Within PBE, MgIn<sub>2</sub>SbP (P6<sub>3</sub>mc) is found to have a unit cell volume (Z = 2) of 269.3 Å³ and a volume per atom of 26.93 Å³.
CdHgZn2S4 (Ama2) was studied in PBEsol, where its unit cell volume (32 atoms) equals 704.3 Å³ and its volume per atom equals 22.01 Å³.
CuZn<sub>2</sub>AlS<sub>4</sub> (I-42m) was studied in r²SCAN, where its unit cell volume equals 303.4 Å³ and its number of formula units Z equals 2.
Cd4PbS3Te2 (Cm) was studied in PBEsol, where its unit cell volume equals 594.6 Å³ and its number of atoms in the cell equals 20.
Within SevenNet-l3i5 (machine-learned potential), GaY<sub>3</sub>N<sub>4</sub> (Imm2) is found to have a unit cell volume (Z = 2) of 257.9 Å³.
Within PBEsol+U, half-Heusler ZrCoBi is found to have a unit cell volume of 226.6 Å³ and a number of atoms in the cell of 12.
bcc copper was studied in PBE+D3(BJ), where its unit cell volume equals 22.75 Å³ and its number of atoms in the cell equals 2.
Within HSE06, monoclinic Sn₄AsIBr₄ (Cm, no. 8) is found to have a unit cell volume (20 atoms) of 718.6 Å³ and a volume per atom of 35.93 Å³.
Within HSE06, chalcopyrite manganese germanium diphosphide is found to have a unit cell volume (Z = 4) of 338.1 Å³.
Within LDA, D022 tantalum trialuminide (I4/mmm) is found to have a unit cell volume (Z = 2) of 121.6 Å³.
Si2PN3 (P21) was studied in PBEsol, where its unit cell volume (Z = 2) equals 128.0 Å³ and its volume per atom equals 10.66 Å³.
Within r2SCAN+D4, C<sub>12</sub>TeF<sub>10</sub> (bis(pentafluorophenyl) telluride) (P2<sub>1</sub>) is found to have a unit cell volume (46 atoms) of 610.4 Å³.
Within r2SCAN+D3(BJ), SnPt<sub>2</sub>S<sub>3</sub>Se<sub>3</sub> (P3m1) is found to have a unit cell volume of 191.7 Å³, a number of formula units Z of 1 and a volume per atom of 21.29 Å³.
Within r2SCAN-L, HfTi<sub>2</sub>N (Cmmm) is found to have a unit cell volume of 118.5 Å³, a number of atoms in the cell of 8 and a volume per atom of 14.82 Å³.
Al<sub>5</sub>P<sub>4</sub>Sb (I-4) was studied in GFN1-xTB (tight binding), where its unit cell volume equals 437.1 Å³ and its number of formula units Z equals 2.
Within BEEF-vdW, TaPtAl (F-43m) is found to have a unit cell volume of 224.3 Å³ and a number of atoms in the cell of 12.